First-principles data

We ran DFT-r2SCAN on monoclinic calcium tungstate (P2/c, monoclinic) (for T = 300 K) and found that its size of cubic forces relative to harmonic forces in per cent for classical thermal motion is 14, its 100 × τ_4ph⁻¹/τ_total⁻¹ for heat-carrying modes is 12 and its coherence contribution to lattice thermal conductivity in percent is 11. When tetragonal SrLa2YCo (P4/mmm, tetragonal) is calculated with DFT-r2SCAN, the number of electrons outside the atoms per formula unit is 0.04.